First-principles data

When the lithium iron oxide Li₃Fe₂O₅ (#12) is calculated with r2SCAN+U, the cell volume is 350.4 Å³ and the number of atoms in the cell is 40. We ran PET-OMAD-S (machine-learned potential) on the lanthanum platinum iridium phosphide LaPtIrP₂ (#119) (remark: doubtful: it relaxed to a cell whose proportions differ from the given one's by over 8%) and found that its cell volume (10 atoms) is 166.7 Å³. When ScFe6Ga6 (Immm) is calculated with DFT (r2SCAN), the cell volume is 359.8 Å³ and the number of formula units Z is 2. When Fe(OH)₃ (iron(III) hydroxide) (#9) is calculated with DFT (r2SCAN), the cell volume (Z = 4) is 211.1 Å³ and the volume per atom is 7.540 Å³. We ran DFT-PBEsol on the lanthanum yttrium copper oxide LaYCu₂O₄ (#164) and found that its cell volume is 131.2 Å³ and its number of formula units Z is 1. When Y4GaAsS2 (P2/m) is calculated with DFT (r2SCAN), the cell volume is 186.4 Å³ and the number of atoms in the cell is 8. When Ta2NbHfN4 (Pmm2) is calculated with DFT-PBEsol, the cell volume (8 atoms) is 87.01 Å³. When Ba₂SO (#9) is calculated with SevenNet-l3i5 (machine-learned potential), the cell volume is 953.3 Å³ and the number of atoms in the cell is 32.